r2SCAN gives bcc elemental thallium a unit-cell volume of 59.51 Å³ and a number of atoms in the cell of 2.
SevenNet-0 (machine-learned potential) gives BaTiTe2H2 (Pmm2) a unit cell volume (6 atoms) of 123.5 Å³ and a volume per atom of 20.59 Å³.
r²SCAN+rVV10 gives SnNbF6 (Immm) a conventional cell volume (Z = 4) of 459.5 Å³.
RPBE+D3 gives zinc-blende gallium(III) antimonide (F-43m) a unit-cell volume (Z = 4) of 236.2 Å³.
PBE gives W<sub>5</sub>Mo<sub>2</sub> (C2/m) a cell volume of 224.2 Å³ and a number of atoms in the cell of 14.
r2SCAN gives NiGa<sub>2</sub>Se<sub>4</sub> (P-3m1) a unit cell volume of 163.0 Å³, a number of formula units Z of 1 and a volume per atom of 23.28 Å³.
r²SCAN+rVV10 predicts that Zn2SeTe (I-42d) has a unit cell volume of 402.3 Å³ and a number of atoms in the cell of 16.
PET-OMat-S (machine-learned potential) gives KCr<sub>2</sub>F<sub>7</sub> (Cmmm) (remark: not the ground state) a volume of the conventional unit cell (Z = 2) of 272.6 Å³.
MACE-MPA-0 (machine-learned potential) gives HfTaCSi (P4/mmm) a cell volume V of 59.25 Å³ and a number of atoms in the cell of 4.
HSE06 predicts that SrLaAg<sub>2</sub>Sn<sub>2</sub> (P-3m1) has a conventional cell volume (6 atoms) of 167.7 Å³.
PBEsol predicts that RuCo<sub>2</sub>Ni<sub>3</sub>Al<sub>6</sub> (Pmm2) has a cell volume V of 142.3 Å³, a number of atoms in the cell of 12 and a volume per atom of 11.86 Å³.
r2SCAN predicts that RbCa<sub>6</sub>Nb<sub>16</sub>O<sub>32</sub> (P2) has a cell volume V of 747.5 Å³ and a number of atoms in the cell of 55.
PET-OMat-S (machine-learned potential) gives LiBa<sub>2</sub>CuSb<sub>2</sub> (P-6m2) a volume of the conventional unit cell of 184.8 Å³, a number of formula units Z of 1 and a volume per atom of 30.80 Å³.
r²SCAN+D4 gives Ba3In2Zn (P4/mmm) a unit cell volume of 220.0 Å³ and a number of formula units Z of 1.
optB86b-vdW gives PtPdZnGa (P4mm) a cell volume V of 57.90 Å³ and a number of formula units Z of 1.
SevenNet-0 (machine-learned potential) gives BaAlGeH (P3m1) a volume of the unit cell of 88.41 Å³ and a number of atoms in the cell of 4.